Simulation summary

Task: estimate the GGA-PBE result for Cs4TiSe4 [P42/nmc].
Answer: total moment μ_tot 0.00 μB per formula unit

Q: What does r2SCANh give for MgHg₇Zn₂₄S₃₂ (magnesium mercury zinc sulfide) [#8]?
A: The total moment μ_tot is 0.00 μB per formula unit.

Q: What does r2SCAN+rVV10 give for α-Ga2O3 [R-3c]?
A: The total moment μ_tot is 0.00 μB per formula unit.

Q: What does r2SCAN+rVV10 give for Lu₂Bi₃ intermetallic [#129]?
A: The total moment μ_tot is 0.00 μB per formula unit.

Task: estimate the r²SCAN result for TlPr₂MnTe₅ (thallium praseodymium manganese telluride) [#59] (remark: 4f moments left out).
Answer: total moment μ_tot 0.00 μB per formula unit

Task: estimate the PBE+U result for Ca₃LaVO₆ (calcium lanthanum vanadium oxide) [#15] (remark: another spin order may be lower).
Answer: total moment μ_tot 2.00 μB per formula unit

Q: What does rev-vdW-DF2+U give for NaRuPb₂O₆ (sodium ruthenium lead oxide) [#146] (remark: another spin order may be lower)?
A: The total moment μ_tot is 1.15 μB per formula unit.

Task: estimate the GGA-PBE result for Mn₂Ni₃Zn intermetallic [#123].
Answer: total moment μ_tot 8.69 μB per formula unit